According to PBEsol+DMFT at 600 K, MnSi₂B₂O₈ [Pnma] has a magnetic-ion contribution to the states at the poorer edge of the DMFT gap (0 if there is no gap or a wide band sets it) of 65 %. According to r²SCAN + spin-orbit coupling, electrons in SnBa₂ [Pnma] (remark: The undoped crystal's own electrons and holes change the coefficient by 10 μV/K or more up to 10¹⁹ per cm³ at 600 K and up to 10¹⁹ at 900 K, and the second set's often at heavier doping and lower temperature too. Those values hang on the gap, and on giving electrons and holes the same relaxation time. r2SCAN usually makes a gap too narrow. HSE06 gives these bands a gap of 0.38 eV) has a Seebeck coefficient at 600 K and a carrier concentration of 1e+18 cm⁻³ of -102 uV/K, a Seebeck coefficient at 600 K and a carrier concentration of 1e+19 cm⁻³ of -231 uV/K, a Seebeck coefficient at 600 K and a carrier concentration of 1e+20 cm⁻³ of -114 uV/K and a Seebeck coefficient at 600 K and a carrier concentration of 1e+21 cm⁻³ of -62 uV/K. According to DFT (r2SCAN), MnCr2Se2S2 [F-43m] has an rms vibrational amplitude of manganese along a single axis at T = 0 K of 0.046 Å, an rms vibrational amplitude of chromium along a single axis at T = 0 K of 0.042 Å, an rms vibrational amplitude of selenium along a single axis at T = 0 K of 0.040 Å and an rms vibrational amplitude of sulfur along a single axis at T = 0 K of 0.049 Å. At the r²SCAN+rVV10 level, a (001)-oriented ordered CdTe₀.₂₅Se₀.₇₅ surface [Pmm2] (top layer a half-occupied layer of Cd, then 2 Se, from the bulk band edges) shows a surface IP of 5.5 eV. At the DFT (r2SCAN) level, Tb₄Na₅Si₄O₁₆F [I-4] shows an effective mass of electrons of 0.52 mₑ. According to r²SCAN+rVV10, GeSb₂Se₄ [R3m] has a vibrational Helmholtz energy A_vib at 50 K of 19 meV per atom, a vibrational Helmholtz energy A_vib at 100 K of 12 meV per atom, a vibrational Helmholtz energy A_vib at 200 K of -15 meV per atom, a vibrational Helmholtz energy A_vib at 298 K of -55 meV per atom, a vibrational Helmholtz energy A_vib at 600 K of -221 meV per atom and a vibrational Helmholtz energy A_vib at 1000 K of -501 meV per atom. According to r²SCAN+rVV10 with HSE06 band edges, the point defect As_Sb in ordered AlSb₀.₅As₀.₅ [I-42d] (under the most favorable growth conditions for the defect) has a ΔHf (EF = E_VBM + Eg/2) of 0.02 eV. According to HSE06 + spin-orbit coupling, holes in Bi₂YLi₃ [P-3m1] has a largest ratio of power factor to scattering time at 300 K of 1.8 ×10¹⁰ W/(m K² s), a largest ratio of power factor to scattering time at 600 K of 6.9 ×10¹⁰ W/(m K² s) and a largest ratio of power factor to scattering time at 900 K of 14 ×10¹⁰ W/(m K² s). At the HSE06 + spin-orbit coupling level, holes in spinel Sc₂MgSe₄ [Fd-3m] shows a Seebeck coefficient at 300 K and a carrier concentration of 1e+18 cm⁻³ of 506 uV/K, a Seebeck coefficient at 300 K and a carrier concentration of 1e+19 cm⁻³ of 310 uV/K, a Seebeck coefficient at 300 K and a carrier concentration of 1e+20 cm⁻³ of 133 uV/K and a Seebeck coefficient at 300 K and a carrier concentration of 1e+21 cm⁻³ of 37 uV/K. According to hybrid DFT (HSE06), NiRu₂GeSi₂ [P4/mmm] has a mean atomic volume of 12 Å³/atom. According to r²SCAN+rVV10, TaB₂(10-12) [P6/mmm] deposited on PbTiO₃(100) [Pm-3m] (remark: this method failed a lab check: work of separation) has a work of separation (WoS) of 2.38 J/m2. At the DFT (r2SCAN) level, NbTaHf [I4mm] shows an intrinsic resistivity at 300 K of 44 μΩ·cm. At the r²SCAN+rVV10 level, Ir₂La₆Se₃S [C2/m] shows a density of states at the Fermi level with spin-orbit coupling of 0.51 per eV per atom. According to DFT (r2SCAN), the point defect P_Se in ordered BaSe₀.₂₅Te₀.₇₅ [Cmmm] (1/4 substitution) has a unit cell dimension a of 9.828 Å, a b of 13.91 Å, a unit-cell parameter c of 4.935 Å, an average of the 6 shortest interatomic distances from the doping site of 3.408 Å and a lattice volume change on a per-atom basis of -0.039 %. At the r²SCAN shifted to the HSE06 gap level, RuGdSr₂O₆ [P2₁/c] shows a long-wavelength index of refraction of 2.23, a high-frequency dielectric constant ε∞ of 4.99, a real part of the complex refractive index at 589 nm of 2.38, a birefringence in the long-wavelength limit of 0.012, a 589 nm birefringence of 0.026 and a direct absorption edge (α = 1 μm⁻¹) of 2.93 eV. At the Boltzmann equation in r²SCAN level, B4C [Cm] shows a fraction of the phonon thermal conductivity carried by interband tunneling at 300 K (r2SCAN BTE) of 0.21 %, a κL,max/κL,min at 300 K (r2SCAN, BTE) of 1.16, a lattice thermal conductivity along the least conductive direction at 300 K (BTE, r2SCAN) of 144.21 W m⁻¹ K⁻¹, a mean relative spectral width of the phonon modes at 300 K from Boltzmann transport theory at the r²SCAN level of 0.18 % and a Tr(κL)/3 (r2SCAN, T = 300 K) of 154.9 W m⁻¹ K⁻¹. Experiment gives B4C (R-3m) a thermal conductivity of 0.3 W/(cm K) (300 K). According to AK13, Al₇P₃As₂Sb₂ [R3m] has a hole eff. mass (directional harmonic avg.) of 0.371 mₑ. At the r²SCAN+rVV10 level, AuSO₄ [P-1] shows a formation energy per atom of -0.9 eV/atom. At the PET-OMat-S (machine-learned potential) level, GaAl2As3 [P3m1] (+1.6% biaxial strain in the (11-20) plane) shows a κl,avg (300 K) of 32.09 W m⁻¹ K⁻¹, a lattice contribution to the thermal conductivity normal to the c axis at 300 K of 35.61 W m⁻¹ K⁻¹, a c-axis component of the lattice thermal conductivity tensor at 300 K of 25.05 W m⁻¹ K⁻¹ and an isotopically pure lattice thermal conductivity κ_pure at 300 K, averaged over x, y and z of 32.45 W m⁻¹ K⁻¹. At the r²SCAN+rVV10 shifted to the HSE06 gap level, AlNS2Cl4 [Pnma] shows a real part of the refractive index for E ∥ a at 589 nm of 1.77, a real part of the refractive index for E ∥ b at 589 nm of 1.75 and a refractive index for 589 nm light polarised parallel to the c-axis of 2.99. According to DFT (PBE), Be2C [Fm-3m] has a second-order elastic constant C33 of 572 GPa, a second-order elastic constant C44 of 203 GPa and a second-order elastic constant C66 of 203 GPa. According to r²SCAN + spin-orbit coupling, electrons in CuZn2GaS4 [I-42m] has a largest ratio of power factor to scattering time at 300 K of 1.7 ×10¹⁰ W/(m K² s), a largest ratio of power factor to scattering time at 600 K of 4.7 ×10¹⁰ W/(m K² s) and a largest ratio of power factor to scattering time at 900 K of 8.5 ×10¹⁰ W/(m K² s). At the r²SCAN+U+rVV10 shifted to the HSE06 gap level, VSn₂RbBr₈ [P-1] shows a RI at 589 nm (vibration direction 15° from a) of 2.15, a refractive index at 589 nm for light polarized at 37° to b of 2.15 and a refractive index at 589 nm at 24° to the c axis of 2.20. According to DFT (r2SCAN), a film of largely disordered CuSr on a-Al₂O₃ (remark: a learned potential made the glass; this method failed its lab check) has an EWF of 3.303 eV. At the DFT (LDA) level, the (101) surface of AlSb [P42/mnm] (11.3 Å film) shows a surface electron affinity χ of 4.3 eV. Experimentally, AlSb (cubic, F-43m) has a surface electron affinity of 3.6 eV. At the hybrid DFT (HSE06) level, a (10-1)-oriented Y₂CaTe₂Se₂ surface [P2/m] (top layer a half-occupied layer of YSe₂, then Te, from the bulk band edges) shows a surface electron affinity χ of 4.4 eV. At the hybrid DFT (HSE06) level, LuBa₂PO₆ [Fm-3m] (-0.8% (001) biaxial strain) shows a lowest optical phonon frequency at Γ (imaginary shown as negative) of 138.0 cm⁻¹. According to HSE06 + spin-orbit coupling, holes in TlIO4 [I41/a] has a Seebeck coefficient at 900 K and a carrier concentration of 1e+18 cm⁻³ of 825 uV/K, a Seebeck coefficient at 900 K and a carrier concentration of 1e+19 cm⁻³ of 626 uV/K, a Seebeck coefficient at 900 K and a carrier concentration of 1e+20 cm⁻³ of 427 uV/K and a Seebeck coefficient at 900 K and a carrier concentration of 1e+21 cm⁻³ of 226 uV/K. At the DFT (r2SCAN) level, Pu₂Pa₂S₇ [Cm] shows a formation energy relative to the convex hull of 32 meV per atom, a cohesion energy of 5.65 eV/atom and a calculated density of 8.04 g/cm3. At the r²SCAN+U shifted to the HSE06 gap level, RhFeCoO₄ [P4₁22] shows an ordinary index no at 589 nm (E ⊥ c) of 2.55 and a refractive index for 589 nm light polarised parallel to the c-axis of 2.57. Measurements on RhFeCoO4 (spinel, Fd-3m) find a refractive index of 3 (ceramic, approximate, visible to near infrared, Kramers-Kronig of reflectance). At the DFT (r2SCAN) level, HgAg₂ [Immm] shows a mean atomic volume of 19 Å³/atom. At the hybrid DFT (HSE06) level, ordered Mg₀.₅Hg₀.₅S [P3m1] shows a lowest optical phonon frequency at Γ (imaginary shown as negative) of 25.83 cm⁻¹.